Calculated properties

Mg<sub>7</sub>YZr<sub>2</sub> (P-6m2, No. 187)
functional: r²SCAN
crystallographic density D<sub>x</sub>: 3.13 g/cm^3
decomposition energy (negative if stable): 124 meV atom⁻¹
atomisation energy per atom: 2.67 eV/atom
density of states at the Fermi level: 0.62 per eV per atom

BeTe<sub>2</sub>Zn (Pna2<sub>1</sub>, No. 33)
functional: r2SCAN+rVV10
crystallographic density D<sub>x</sub>: 5.46 g/cm^3
decomposition energy (negative if stable): 10 meV atom⁻¹
atomisation energy per atom: 3.13 eV/atom